Compound	Symmetry	System	Method	Remark	Result
Y3TaO7 (yttrium tantalum oxide)	Cmcm	-	r2SCAN	-	elastic modulus c11 262 GPa; elastic modulus c12 100 GPa; elastic modulus c13 116 GPa; elastic modulus c22 310 GPa; elastic modulus c23 115 GPa; elastic modulus c33 331 GPa
Ga2Al2As3Sb	Fmm2	-	PET-MAD-S 1.6 (machine-learned potential)	-	GH 36.97 GPa; VRH-averaged elastic modulus E 92.72 GPa; Poisson's ratio (Voigt–Reuss–Hill average) 0.254; HV (empirical estimate) 5.583 GPa; longitudinal acoustic velocity (polycrystalline average) 4.934 km s⁻¹; polycrystalline transverse sound velocity 2.834 km s⁻¹
K-In-Bi compound K2InBi	Pbcm	(021) surface	r²SCAN+rVV10	-	surface energy per unit area 0.4 J/m²
GaSeS	P1	-	r²SCAN+rVV10 and r²SCAN	signs depend on the cell's orientation	e11 0.12 C m⁻²; e12 -0.07 C m⁻²; e13 0.07 C m⁻²; e14 -0.06 C m⁻²; e15 0.08 C m⁻²; e16 -0.19 C m⁻²
Sn2Ge (tin germanide)	P-1	-	r2SCAN	-	D_calc 5.56 g/cm³; signed distance to the hull of all other phases (positive above) 30 meV/atom; cohesive energy of the solid 3.44 eV per atom; density of states at the Fermi level 0.01 per eV per atom
NdSF(001)/ZnPdF6(11-20)	-	-	r²SCAN+rVV10	-	interface separation energy 0.55 J/m²; shortest distance across the interface 2.20 Å; interface dipole (ID) -1.46 eV
Y2Zn4GaAl3	P-4m2	Cd substituting for Ga, 1 in 4	r2SCAN	-	N(E) within ~0.4 eV of EF 0.251 states/eV per atom
CCl4 phase III	-	-	r²SCAN+rVV10	-	elastic modulus c11 15.6 GPa; elastic modulus c12 6.2 GPa; elastic modulus c13 3.0 GPa; elastic modulus c22 16.8 GPa; elastic modulus c23 5.6 GPa; elastic modulus c33 16.0 GPa